{"compound": "GaBNAs", "space_group": "#187", "method": "PET-MAD-S 1.6+D3(BJ) (machine-learned potential)", "unit cell volume [Å³]": 68.38, "number of formula units Z": 1}
{"compound": "Pb₄AgAu₃", "space_group": "#160", "method": "SevenNet-l3i5 (machine-learned potential)", "unit cell volume (hexagonal axes, Z = 3) [Å³]": 608.9}
{"compound": "Hf5Tl2B8", "space_group": "P-6m2", "method": "DFT (r2SCAN)", "unit cell volume [Å³]": 382.2, "number of formula units Z": 2}
{"compound": "Rb2Tl3GaBr6", "space_group": "C2/m", "method": "r2SCAN+rVV10", "unit cell volume (24 atoms) [Å³]": 870.7}
{"compound": "wurtzite CdS", "space_group": "P63mc", "method": "r2SCAN+rVV10", "unit cell volume [Å³]": 100.2, "number of formula units Z": 2}
{"compound": "BiPb₂La₄", "space_group": "#122", "method": "r2SCAN+rVV10", "unit cell volume (28 atoms) [Å³]": 957.3, "volume per atom [Å³]": 34.19}
{"compound": "PdSr₃Ba₂", "space_group": "#71", "method": "PET-OMAD-S (machine-learned potential)", "unit cell volume [Å³]": 568.2, "number of atoms in the cell": 12}
{"compound": "VTaP₂O₁₀", "space_group": "#99", "method": "hybrid DFT (HSE06)", "unit cell volume (Z = 1) [Å³]": 165.1, "volume per atom [Å³]": 11.79}